{"formula": "cubic Sr3AsN", "sg": "Pm-3m", "xc": "r²SCAN+rVV10", "calculated minimum direct energy gap [eV]": 0.73}
{"formula": "K2Cr2AsSe6", "sg": "C2/m", "xc": "r²SCAN+rVV10", "calculated minimum direct energy gap [eV]": 0.73}